Calculated properties

Formula  Space group  Case  Method  Remark  Result
Ba2ScGaO5  Imma  holes  r2SCAN + SOC  -  Seebeck coefficient at 300 K (doping 1e+18 per cm³) 596 μV/K; Seebeck coefficient at 300 K (doping 1e+19 per cm³) 398 μV/K; Seebeck coefficient at 300 K (doping 1e+20 per cm³) 208 μV/K; Seebeck coefficient at 300 K (doping 1e+21 per cm³) 78 μV/K
trigonal Al2CoLa3O9  P-3m1  -  r2SCAN+U  -  mean Bader charge (La) 2.16 e; mean Bader charge (Co) 1.53 e; mean Bader charge (Al) 2.60 e; mean Bader charge (O) -1.47 e
tetragonal Ga2Pd4FeSc  P4/mmm  -  r2SCAN + SOC  -  orbital moments (spins along c, Pd) 0.006 μB; orbital moments (spins along a, Pd) 0.008 μB
orthorhombic MnTaHf  Imma  -  DFT (r2SCAN)  -  magnetisation 0.15 T; spin polarisation at Fermi level -12 %
orthorhombic Sn5K3Cl3F10  Cmcm  -  r2SCAN+rVV10  -  electron mass within layers 0.72 m_e; electron density of states mass 1.2 m_e; effective density of conduction states at 300 K 3.4e+19 per cm³; distance to the next conduction band 0.10 eV; hole mass 3.5 m_e; hole mass within layers 2.4 m_e
tetragonal Sc5SbTe4  I4/m  -  r2SCAN+rVV10  -  absorption of a small sphere in water (400 to 700 nm) 14 μm²/μm³; absorption of a small sphere in water (700 to 1350 nm) 19 μm²/μm³
triclinic CoCu3F8  P1  -  r2SCAN+U  -  energy above hull 90 meV/atom; density 4.26 g/cm³
In2MoO4(TeO3)2  P21/c  Te on In's site, site 4e at 0.18 0.74 0.13  r2SCAN+rVV10 with HSE06 band edges  further charges may be stable  transition level above valence band (+3/+1) 1.42 eV; transition level below conduction band (+3/+1) 2.50 eV
tetragonal PtGd2BaO5  P4/mbm  -  DFT (r2SCAN)  -  electrons per atom (filled shells, Pt 5d) 8.3; band centre from the valence band top (filled shells, Pt 5d) -2.56 eV; electrons per atom (filled shells, O 2p) 5.0; band centre from the valence band top (filled shells, O 2p) -3.02 eV
tetragonal Pt2MnZr  I-4m2  -  DFT (r2SCAN)  -  sizes of spin moments (with spin-orbit coupling, Zr) 0.16 μB; sizes of spin moments (with spin-orbit coupling, Mn) 3.90 μB; net spin moment (with spin-orbit coupling) 3.85 μB per formula unit
orthorhombic LiNaK2S2  Ibam  -  DFT (r2SCAN)  -  field gradient Vzz (K) 1.06 ×10²¹ V/m²; field gradient's asymmetry (K) 0.50; quadrupole coupling size (K) 1.54 MHz; highest NQR line (K) 0.802 MHz; field gradient Vzz (Na) -0.63 ×10²¹ V/m²; field gradient's asymmetry (Na) 0.77
tetragonal W5AlTa4  P4/mmm  -  DFT (PBEsol)  -  lowest optical phonon at the zone centre (negative if imaginary) 47.89 cm⁻¹